Computed values

## Cs3ReO4 [I-42m]
DFT-LDA results
unit cell volume (16 atoms): 350.1 Å³
volume per atom: 21.88 Å³

## CuBe2AsS [P4/nmm]
r²SCAN+rVV10 results
unit cell volume: 147.9 Å³
number of formula units Z: 2

## PI3 [R-3]
MACE-MPA-0+D3(BJ) (machine-learned potential) results
remark: doubtful: it relaxed to a cell whose proportions differ from the given one's by over 8%
unit cell volume (hexagonal axes): 794.8 Å³
number of atoms in the cell: 24

## SnGeC4 [P3m1]
r²SCAN results
volume of the conventional unit cell (12 atoms): 133.4 Å³
volume per atom: 11.12 Å³

## PbO [Fm-3m]
PBEsol+D3(BJ) results
conventional cell volume: 134.7 Å³
number of atoms in the cell: 8

## TlF [Pbcm]
r²SCAN+rVV10 results
unit cell volume (Z = 4): 164.3 Å³
volume per atom: 20.54 Å³

## CsGeBi [Pnma]
r²SCAN results
conventional cell volume: 1055 Å³
number of atoms in the cell: 24

## YAgNiGe2 [I-4m2]
GGA-PBEsol results
volume of the conventional unit cell: 173.0 Å³
number of formula units Z: 2

## Y5Co2Sb [I4/mcm]
GGA-PBE results
cell volume V (Z = 4): 778.2 Å³

## Hf3ZrO8 [Amm2]
PET-OMat-S (machine-learned potential) results
volume of the unit cell (24 atoms): 271.8 Å³
volume per atom: 11.32 Å³

## BaCa2O3 [I4/mmm]
r²SCAN results
unit cell volume (12 atoms): 200.3 Å³

## MnSnSb2O8 [Cmmm]
PET-OMat-S (machine-learned potential) results
remark: not the ground state
unit-cell volume: 297.2 Å³
number of formula units Z: 2
volume per atom: 12.38 Å³

## Mg3ZnO4 [Pmmm]
GGA-PBEsol results
unit cell volume: 75.51 Å³
number of atoms in the cell: 8

## Pd4Ag5 [C2/m]
EAM (force field) results
cell volume (Z = 2): 284.7 Å³

## HfPtS4 [P2/m]
SevenNet-0+D3(BJ) (machine-learned potential) results
volume of the conventional unit cell: 112.9 Å³
number of atoms in the cell: 6

## GaAlAsSb [R3m]
DFT-LDA results
unit cell volume (hexagonal axes): 300.8 Å³
number of atoms in the cell: 12